DFT results

compound; symmetry; case; method; result
Ga4AlPSb4; R3m; -; hybrid DFT (HSE06); near-Fermi-level density of states (DOS, window half-width ≈ 0.2 eV) 0.022 states/eV per atom
TiAgAu; I4mm; -; hybrid DFT (HSE06); "near-Fermi-level density of states (DOS, window half-width ≈ 0.2 eV) 0.321 states/eV per atom; spin polarization near the Fermi level 31.51 %; largest local spin magnetic moment μ_spin 0.621 Bohr magnetons"
Ta₂Si (ditantalum silicide); P3̄m1, #164; -1% biaxial strain in the (10-10) plane; DFT-PBEsol; "near-Fermi-level density of states (DOS, window half-width ≈ 0.2 eV) 0.419 states/eV per atom; Fermi-surface average of v_F 5.149 10⁵ m/s; total energy per atom referenced to zero strain 1.145 meV/atom; average in-plane normal stress (+ tensile, − compressive) -1.263 GPa"
ZrTaNb₂Ge₂; P4mm, #99; -; LAK; near-Fermi-level density of states (DOS, window half-width ≈ 0.2 eV) 0.351 states/eV per atom
Fe₂Sn; P3̄m1, #164; -; DFT (r2SCAN); "near-Fermi-level density of states (DOS, window half-width ≈ 0.2 eV) 0.457 states/eV per atom; Fermi-surface average of v_F 5.667 10⁵ m/s; spin polarization near the Fermi level -36.92 %; G_VRH 40.53 GPa; aggregate Young's modulus Y (VRH) 109.1 GPa; stiffness matrix element C11 217.4 GPa"
Y₂IrSi; Amm2, #38; -1% uniaxial strain along [001]; DFT-PBEsol; "near-Fermi-level density of states (DOS, window half-width ≈ 0.2 eV) 0.680 states/eV per atom; Fermi-surface average of v_F 3.203 10⁵ m/s; total energy per atom referenced to zero strain 0.533 meV/atom; uniaxial stress (tension positive) -0.764 GPa"
Zr₆FeGaSn; P6̄, #174; -2% biaxial strain in the (0001) plane; mBEEF; "near-Fermi-level density of states (DOS, window half-width ≈ 0.2 eV) 1.138 states/eV per atom; total energy per atom referenced to zero strain 8.810 meV/atom; average in-plane normal stress (+ tensile, − compressive) -3.004 GPa"
TaGeSb; -; thin (100)-oriented layer, about 7 Å thick (on the ordered crystal's own axes); DFT (LDA); near-Fermi-level density of states (DOS, window half-width ≈ 0.2 eV) 0.794 states/eV per atom
CrRh₄; I4/m, #87; -1% uniaxial strain along [100]; DFT (r2SCAN); "near-Fermi-level density of states (DOS, window half-width ≈ 0.2 eV) 0.942 states/eV per atom; spin polarization near the Fermi level 25.23 %; largest local spin magnetic moment μ_spin 2.828 Bohr magnetons; total energy per atom referenced to zero strain 1.256 meV/atom; uniaxial stress (tension positive) -2.958 GPa"
FeRh₄Si₂; R3̄m, #166; -; rMS-RPBEl; "near-Fermi-level density of states (DOS, window half-width ≈ 0.2 eV) 0.250 states/eV per atom; spin polarization near the Fermi level 34.95 %; largest local spin magnetic moment μ_spin 3.157 Bohr magnetons"
Sc3In4Si2; P-62m; -; DFT (LDA); near-Fermi-level density of states (DOS, window half-width ≈ 0.2 eV) 0.513 states/eV per atom
Ti₂Rh; I4/mmm, #139; (001) facet, 14.5 Å film; DFT (r2SCAN); near-Fermi-level density of states (DOS, window half-width ≈ 0.2 eV) 1.106 states/eV per atom